First-principles data

Task: estimate the r2SCAN result for ordered Hf1.5Zr0.5NS [P3m1, trigonal].
Answer: unit cell volume 116.2 Å³ and number of atoms in the cell 8

Task: estimate the PET-OMAD-S (machine-learned potential) result for SiO2 [Cc, monoclinic].
Answer: unit cell volume 370.6 Å³ and number of atoms in the cell 24

Q: What does r2SCAN give for Hf3MoZn2 [P-3m1, trigonal]?
A: The unit cell volume is 107.9 Å³, the number of formula units Z is 1 and the volume per atom is 17.99 Å³.

Q: What does PBEsol give for NaCl-type HgSe?
A: The unit cell volume (Z = 4) is 182.1 Å³.

Q: What does r2SCAN+SOC give for La3LuO6 [P3m1, trigonal]?
A: The unit cell volume is 155.0 Å³, the number of atoms in the cell is 10 and the volume per atom is 15.50 Å³.

Q: What does PET-MAD-S 1.6 (machine-learned potential) give for ZrPdAuSn [F-43m, cubic]?
A: The unit cell volume (16 atoms) is 301.2 Å³ and the volume per atom is 18.82 Å³.

Task: estimate the PET-OMat-S (machine-learned potential) result for Ba4CoCuO6 [C2/m, monoclinic].
Answer: unit cell volume 436.3 Å³ and number of atoms in the cell 24

Q: What does vdW-DF3-opt2 give for Bi2SnI2 [R-3m, rhombohedral]?
A: The unit cell volume (hexagonal axes, 15 atoms) is 583.2 Å³.

Q: What does PET-MAD-S 1.6 (machine-learned potential) give for MoP2 [Cmc21, orthorhombic]?
A: The unit cell volume (Z = 4) is 177.8 Å³ and the volume per atom is 14.82 Å³.

Q: What does vdW-DF-cx give for IrO2 [P42/mnm]?
A: The unit cell volume is 63.60 Å³ and the number of formula units Z is 2.

Task: estimate the PBEsol result for Ag2CuSn [Pmm2, orthorhombic].
Answer: unit cell volume 134.5 Å³, number of atoms in the cell 8 and volume per atom 16.82 Å³

Task: estimate the r2SCAN result for NiAs-type SnCu.
Answer: unit cell volume 74.40 Å³ and number of atoms in the cell 4